[r2SCAN+U, harmonic, at constant volume] Pt2CrO6 (Pmn2_1, No. 31): harmonic isochoric heat capacity at 298 K from r2SCAN with a Hubbard U correction = 158.4 J/(mol K)
[r2SCAN+U, harmonic, at constant volume] ScTiO3 (Pnma, No. 62): harmonic isochoric heat capacity at 298 K from r2SCAN with a Hubbard U correction = 95.5 J/(mol K)
[r2SCAN+U, harmonic, at constant volume] quadruple perovskite CaCu3Mn4O12 (Im-3): harmonic isochoric heat capacity at 298 K from r2SCAN with a Hubbard U correction = 370 J/(mol K)
[r2SCAN+U, harmonic, at constant volume] BeCo2O4 (Fd-3m, No. 227): harmonic isochoric heat capacity at 298 K from r2SCAN with a Hubbard U correction = 107.8 J/(mol K)